First-principles data

Zn₃RhAs₃ (P1, No. 1) / r2SCAN+rVV10 / conventional cell volume (70 atoms) 1280 Å³
IrRh2Co5 (I4/mmm) / PBEsol / conventional cell volume (16 atoms) 188.0 Å³
Sn₂ZrGeO₈ (I4̄, No. 82) / SevenNet-0 (machine-learned potential) / conventional cell volume 272.3 Å³ / number of atoms in the cell 24 / volume per atom 11.35 Å³
SnSi5C6 (P31m) / PET-OMAD-S+D3(BJ) (machine-learned potential) / conventional cell volume 131.3 Å³ / number of atoms in the cell 12
WHfC (P3m1, No. 156) / PBEsol / conventional cell volume 41.32 Å³ / number of atoms in the cell 3
SrCu2Se2 (P-3m1) / r2SCAN+D3(BJ) / conventional cell volume 102.9 Å³ / number of formula units Z 1
InGaZr2Te2 (P-4m2) / r²SCAN / conventional cell volume (6 atoms) 138.6 Å³
Na₂SrMgP₂O₈ (P2₁/c, No. 14) / r²SCAN / conventional cell volume 647.4 Å³ / number of atoms in the cell 56
Mg₂Ca₂Sr (P4/mbm, No. 127) / r²SCAN / conventional cell volume 352.7 Å³ / number of formula units Z 2
NiY (P6₃/mmc, No. 194) / PBEsol / conventional cell volume (4 atoms) 80.13 Å³
Hf2SiGe (Pmmm) / PBE / conventional cell volume 73.46 Å³ / number of atoms in the cell 4
IrZrLiGe (F4̄3m, No. 216) / vdW-DF-cx / conventional cell volume 244.5 Å³ / number of atoms in the cell 16